First-principles data

PET-MAD-S 1.6 (machine-learned potential) predicts that omega-phase Ti (-0.75% [0001] uniaxial strain) has a lowest optical phonon at the zone centre (negative if imaginary) of 150.9 cm⁻¹. LDA predicts that L12 Pt3Cd has a lowest optical phonon at the zone centre (negative if imaginary) of 117.7 cm⁻¹. HSE06 predicts that orthorhombic Co1 Ni1 W2 in Pmm2, no. 25 (in the W2RuNi lattice) has a lowest optical phonon at the zone centre (negative if imaginary) of 54.97 cm⁻¹. PBEsol predicts that monoclinic Ac1 La1 S2 Se2 Tl2 in P2/m, no. 10 (sheared by +2.25% between the [010] and [100] axes) has a lowest optical phonon at the zone centre (negative if imaginary) of 18.47 cm⁻¹, a mean electronic relative permittivity of 7.480 and a long-wavelength refractive index (mean over directions) of 2.735. MACE-MPA-0+D3(BJ) (machine-learned potential) gives orthorhombic Br1 H3 Si1 in Cmc21, no. 36 (2 GPa) a lowest optical phonon at the zone centre (negative if imaginary) of 69.22 cm⁻¹. r²SCAN gives tetragonal Ag1 Ca10 Cu1 in I4/mmm, no. 139 (+2.4% equibiaxial strain in (110), other strain components zero) a lowest optical phonon at the zone centre (negative if imaginary) of 44.47 cm⁻¹. MACE-MPA-0 (machine-learned potential) predicts that AgCuMgSnTe4 in I-4 has a lowest optical phonon at the zone centre (negative if imaginary) of 38.61 cm⁻¹. PBEsol predicts that tetragonal As4 Cd1 In2 Si1 in I-42m, no. 121 has a lowest optical phonon at the zone centre (negative if imaginary) of 46.21 cm⁻¹, a mean lattice thermal conductivity at 300 K of 8.095 W/(m K), a lattice thermal conductivity across the c axis at 300 K of 8.267 W/(m K), a lattice thermal conductivity along the c axis at 300 K of 7.753 W/(m K) and a mean lattice thermal conductivity at 300 K with a single isotope of each element of 8.174 W/(m K).